InAl (space group Pmmn) by PBEsol -> theoretical band gap 0.00 eV
tetragonal CrSi₂ (space group I4/mmm, tetragonal) by r2SCAN -> density of electronic states g(E) within roughly 0.2 eV on either side of the Fermi level 0.061 states/eV per atom
CaIr2O6 (space group P-31m) by HSE06 -> largest eigenvalue of the hole effective mass tensor 6.9 m0, hole DOS effective mass 8.9 m0, Nv at 300 K 6.6e+20 per cm³
monoclinic FeYF₆ (space group C2/m, monoclinic) by LDA (remark: doubtful: it includes the strain energy of another functional's geometry) -> ΔEf -3.22 eV per atom
tetragonal YbB₂C (space group P4₂/mbc, tetragonal) by r2SCAN -> incompressibility 164 GPa
feldspar-type Ga₂SrSi₂O₈, substitutional Al on the Si site, crystallographic site 8f, atomic coordinates (0.14, 0.42, 0.9) by HSE06 -> transition level ε(0/+) measured from the VBM 0.54 eV, transition level ε(0/+) measured down from the CBM 5.32 eV, transition level ε(−/0) measured from the VBM 0.96 eV, transition level ε(−/0) measured down from the CBM 4.90 eV
tetragonal ZnRuHfSc (space group P4mm, tetragonal) by r2SCAN -> CIELAB lightness 78, colour parameter a* -1, b* (CIELAB color) 6, chroma C* 6
monoclinic ZnPd₆Sr₂Si (space group C2/m, monoclinic) by r2SCAN -> CIELAB lightness 77, colour parameter a* 2, b* (CIELAB color) -2, chroma C* 2
HgCd2S3 (space group Cc), La on Hg's site, in the growth that favours it most by r2SCAN+rVV10 with HSE06 band edges (remark: further charges may be stable) -> defect formation energy at mid-gap 0.98 eV
Li2Mg2Ag5 (space group I4/mmm) by r2SCAN -> atomic volume 16.9 Å³ per atom
Fm-3m TiN(100) on P-6m2 InSe(0001) by r2SCAN+rVV10 (remark: this method failed a lab check: work of separation) -> work of separation per unit area 0.520 J m⁻²
SrCuSbS3 (space group Pbam) by r2SCAN -> electron effective mass 0.57 m0
Y2Ni2In3 (space group C2/m) by r2SCAN -> elastic constant C44 63.6 GPa, elastic constant C55 40.0 GPa, elastic constant C66 39.1 GPa, elastic constant C15 2.1 GPa, elastic constant C25 0.5 GPa, elastic constant C35 10.7 GPa
Ca2Ag9In (space group R-3m) by r2SCAN -> ωp 4.89 eV, rms band velocity at the Fermi level 7.99 ×10⁵ m/s, ρλ 17.3 ×10⁻¹⁶ Ω m², minimum plasma frequency 4.81 eV, max. plasma freq. 5.04 eV, ρλ product along the best axis 17.2 ×10⁻¹⁶ Ω m²
tetragonal CuRh₃Y₂Ge₄ (space group P4̄m2, tetragonal) by r2SCAN -> energy width ΔE of the hyperbolic window 0.00 eV, average imaginary part of the interband relative permittivity (800–2500 nm) 42
monoclinic Sn₃AuSb (space group P2₁/c, monoclinic) by HSEsol -> theoretical band gap 0.00 eV
calcite-type YbBO₃, evaluated at temperature T = 300 K by r2SCAN -> lattice thermal conductivity along the a axis 5.1 W/(m K), lattice thermal conductivity along the b axis 5.1 W/(m K), LTC along the c-axis 7.3 W/(m K)
monoclinic Al₃InN₄ (space group Cm, monoclinic) by HSE06 -> theoretical minimum direct energy gap 3.50 eV
orthorhombic Zn₄IrCa (space group Pmma, orthorhombic) by r2SCAN -> unscreened free-electron (Drude) plasma energy 3.87 eV, minimum Drude plasma frequency over polarization directions 3.08 eV, energy of the lowest-lying plasmon 13.29 eV, plasmonic quality factor −ε1/ε2 at 633 nm 0.66, opaque-surface solar absorptance α_sol 36 %, visible light transmittance of a 10 nm film 31 %
C7H4O3Pb (space group P21/c) by r2SCAN+rVV10 -> mh at 18° to [001] 2.4 m0, hole mass along the b-axis 3.9 m0, hole effective mass at 18° from the normal to the bc plane 5.5 m0
TiSi₂–F-terminated diamond(001) interface by r2SCAN with HSE06 band edges (remark: this method failed its lab check) -> n-type SBH 0.69 eV, p-type SBH 4.61 eV
trigonal TaAl₂Sr₃O₉ (space group P3̄m1, trigonal) by HSE06 -> theoretical band gap 0.00 eV
chalcopyrite InCuSe₂ (space group I4̄2d, tetragonal), substitutional W on the In site, 1 of 10 replaced by r2SCAN -> cell spin magnetic moment 1.074 μB, largest local magnetic moment (spin contribution) 0.695 μB
rhombohedral Ag₃K₃As₂ (space group R3̄m, rhombohedral), H at an interstitial site by r2SCAN+rVV10 with HSE06 band edges -> E_ZPL (hole capture, initial charge -1) 1.07 eV, relaxation energy for hole capture in charge state -1 0.16 eV, PL band maximum ħω_max for radiative capture of a VBM hole in charge state -1 0.91 eV, emission linewidth at 300 K for hole capture by the -1 charge state 0.21 eV
orthorhombic BiRhMg₃ (space group Pmma, orthorhombic) by r2SCAN -> average QTAIM atomic volume of Mg 7.8 Å3, average QTAIM atomic volume of Rh 40.7 Å3, average QTAIM atomic volume of Bi 44.1 Å3
tetragonal PdNi₂ (space group I4/mmm, tetragonal) by r2SCAN -> volume-normalized absorption cross section of a small nanosphere in water (400–700 nm) 16 μm²/μm³, volume-normalized absorption cross section of a small nanosphere in water (700–1350 nm) 2.8 μm²/μm³
rhombohedral SiO (space group R3̄, rhombohedral) by r2SCAN -> net spin moment 0.00 μB/atom
amorphous Si₀.₂₁₃C₀.₇₈₇:H (11 at.% H, mass density 2.460 g cm⁻³) by r2SCAN+rVV10 (remark: a learned potential made the glass) -> pressure P 3.0 GPa
(101̄0) hexagonal Ti₁₀Si₃As₃ surface (space group P6̄2m, hexagonal) by r2SCAN -> workfunction 4.44 eV
monoclinic MoTl₂Cl₂F₄ (space group C2/m, monoclinic) by r2SCAN+U -> Mo spin moment magnitude (with SOC) 1.06 μB
tetragonal AuMo₄Nb₅ (space group P4/mmm, tetragonal) by r2SCAN -> elastic constant C11 339 GPa, elastic constant C12 157 GPa, elastic constant C13 153 GPa, elastic constant C33 309 GPa, elastic constant C44 50.0 GPa, elastic constant C66 44.1 GPa
monoclinic Ca₄Ge₅Si₂ (space group P2/m, monoclinic) by r2SCAN -> reflectance at a wavelength of 450 nm 50 %, reflectance at a wavelength of 550 nm 47 %, reflectance at a wavelength of 633 nm 45 %, reflectance at a wavelength of 650 nm 45 %